| Formula | Symmetry | Method | Minimum optical phonon frequency ω_min at the Γ point (imaginary modes negative) [cm^-1] |
|---|---|---|---|
| BaVNiSb2 | #119 | SevenNet-0 (machine-learned potential) | 34.85 |
| In5AlN5As | #156 | PET-OMAD-S (machine-learned potential) | 26.24 |